Simulation summary

Q: What does PBEsol give for MoAs in I41md?
A: The unit cell volume is 127.3 Å³ and the number of formula units Z is 4.

Q: What does r2SCAN give for YTi2O5 in Pmmn?
A: The unit cell volume is 203.2 Å³ and the number of atoms in the cell is 16.